Formula  Space group  Functional  Cell volume V [Å³]  Number of formula units Z
orthorhombic Sc₃Ni₆ZnIn₂  Immm, No. 71  r2SCAN+rVV10  344.3  2